- ScMg3Zn4 (space group I4/mmm): r2SCAN size of the Zn NMR quadrupolar coupling CQ 4.06 MHz, highest Zn NQR frequency 1.21 MHz
- ZnV2O6 (space group C2/c): r2SCAN size of the V NMR quadrupolar coupling CQ 5.55 MHz, highest V NQR frequency 1.12 MHz
- Ba-Pt-Ga-Bi compound Ba2Pt4Ga3Bi (space group P-4m2): r2SCAN size of the Bi NMR quadrupolar coupling CQ 282 MHz, highest Bi NQR frequency 47.0 MHz
- Sc-Pd-Au-In compound Sc3PdAu2In3 (space group P-62m): r2SCAN size of the Pd NMR quadrupolar coupling CQ 120 MHz, highest Pd NQR frequency 36.0 MHz, electric field gradient Vzz at In 5.00 ×10²¹ V/m², asymmetry parameter η of the In EFG tensor 0.05, size of the In NMR quadrupolar coupling CQ 93.3 MHz, highest In NQR frequency 15.5 MHz
- La3Rb4S8Sb (space group R-3m): r²SCAN+rVV10 size of the Sb NMR quadrupolar coupling CQ 34.4 MHz, highest Sb NQR frequency 10.3 MHz
- Al2BeN4Si (space group I-42m): r2SCAN size of the Al NMR quadrupolar coupling CQ 2.70 MHz, highest Al NQR frequency 0.811 MHz, electric field gradient Vzz at Si 0.48 ×10²¹ V/m², asymmetry parameter η of the Si EFG tensor 0.00, electric field gradient Vzz at N 1.94 ×10²¹ V/m², asymmetry parameter η of the N EFG tensor 0.61
- bismuth copper aluminum selenide (BiCu2AlSe4) (space group I-42m): r²SCAN+rVV10 size of the Cu NMR quadrupolar coupling CQ 1.32 MHz, highest Cu NQR frequency 0.659 MHz, electric field gradient Vzz at Al -1.01 ×10²¹ V/m², asymmetry parameter η of the Al EFG tensor 0.00, size of the Al NMR quadrupolar coupling CQ 3.58 MHz, highest Al NQR frequency 1.07 MHz
- Ni-Pd-Cu compound Ni3PdCu (space group C2/m): r2SCAN size of the Cu NMR quadrupolar coupling CQ 2.86 MHz, highest Cu NQR frequency 1.53 MHz
- Co2VO3(PO4) (space group Cm): r²SCAN+U size of the V NMR quadrupolar coupling CQ 10.9 MHz, highest V NQR frequency 2.30 MHz, electric field gradient Vzz at P 3.13 ×10²¹ V/m², asymmetry parameter η of the P EFG tensor 0.28
- Sc-Co-Ni-Ir compound Sc4Co2NiIr (space group R-3m): r2SCAN size of the Ni NMR quadrupolar coupling CQ 0.209 MHz, highest Ni NQR frequency 0.104 MHz
- Mg-Pd-Cu compound Mg2Pd3Cu (space group P-3m1): r2SCAN size of the Cu NMR quadrupolar coupling CQ 1.52 MHz, highest Cu NQR frequency 0.762 MHz
- F6Ni3O6Sb4 (space group I-43m): r²SCAN+U size of the Sb NMR quadrupolar coupling CQ 510 MHz, highest Sb NQR frequency 153 MHz, electric field gradient Vzz at O 9.52 ×10²¹ V/m², asymmetry parameter η of the O EFG tensor 0.83, size of the O NMR quadrupolar coupling CQ 5.90 MHz, highest O NQR frequency 1.60 MHz
- Ta-Pd-Cu compound TaPd4Cu3 (space group I4/mmm): r2SCAN size of the Pd NMR quadrupolar coupling CQ 89.4 MHz, highest Pd NQR frequency 25.0 MHz
- barium copper gold phosphide (Ba2CuAuP2) (space group P-6m2): r²SCAN+rVV10 size of the Cu NMR quadrupolar coupling CQ 60.0 MHz, highest Cu NQR frequency 30.0 MHz
- palladium copper arsenide (Pd7CuAs2) (space group I4/mmm): r2SCAN size of the As NMR quadrupolar coupling CQ 11.4 MHz, highest As NQR frequency 5.71 MHz
- calcium indium plutonium bromide (CaInPuBr6) (space group P-31c): r²SCAN+U size of the In NMR quadrupolar coupling CQ 3.70 MHz, highest In NQR frequency 0.579 MHz, electric field gradient Vzz at Br -9.44 ×10²¹ V/m², asymmetry parameter η of the Br EFG tensor 0.62, size of the Br NMR quadrupolar coupling CQ 70.4 MHz, highest Br NQR frequency 37.4 MHz
- CHfSbZr (space group P-3m1): r2SCAN size of the Zr NMR quadrupolar coupling CQ 12.1 MHz, highest Zr NQR frequency 3.64 MHz, electric field gradient Vzz at Sb -18.6 ×10²¹ V/m², asymmetry parameter η of the Sb EFG tensor 0.00, size of the Sb NMR quadrupolar coupling CQ 244 MHz, highest Sb NQR frequency 73.3 MHz
- zinc beryllium telluride (ZnBeTe2) (space group Pna21): r²SCAN+rVV10 size of the Be NMR quadrupolar coupling CQ 0.025 MHz, highest Be NQR frequency 0.013 MHz
- Hf-Tc-In compound Hf3Tc2In (space group P4/mmm): r2SCAN size of the In NMR quadrupolar coupling CQ 45.8 MHz, highest In NQR frequency 7.63 MHz
- scandium hafnium arsenide (Sc2HfAs2) (space group P4/mbm): r2SCAN size of the Hf NMR quadrupolar coupling CQ 749 MHz, highest Hf NQR frequency 160 MHz, electric field gradient Vzz at As 3.92 ×10²¹ V/m², asymmetry parameter η of the As EFG tensor 0.23, size of the As NMR quadrupolar coupling CQ 29.5 MHz, highest As NQR frequency 14.9 MHz
- Rb3BaMg2F9 (space group P-3m1): r2SCAN size of the Mg NMR quadrupolar coupling CQ 0.815 MHz, highest Mg NQR frequency 0.244 MHz
- Li2P2Rb2S6 (space group C2/m): r²SCAN+rVV10 size of the Li NMR quadrupolar coupling CQ 0.181 MHz, highest Li NQR frequency 0.104 MHz, electric field gradient Vzz at P 1.00 ×10²¹ V/m², asymmetry parameter η of the P EFG tensor 0.02
- B2LaO6Sc (space group R-3): r2SCAN size of the Sc NMR quadrupolar coupling CQ 7.52 MHz, highest Sc NQR frequency 1.61 MHz, electric field gradient Vzz at B 2.72 ×10²¹ V/m², asymmetry parameter η of the B EFG tensor 0.00, size of the B NMR quadrupolar coupling CQ 2.67 MHz, highest B NQR frequency 1.34 MHz
- cesium barium protactinium oxide (Cs2BaPa2O7) (space group I4/mmm): r2SCAN size of the Ba NMR quadrupolar coupling CQ 7.33 MHz, highest Ba NQR frequency 3.66 MHz, electric field gradient Vzz at Pa -0.97 ×10²¹ V/m², asymmetry parameter η of the Pa EFG tensor 0.00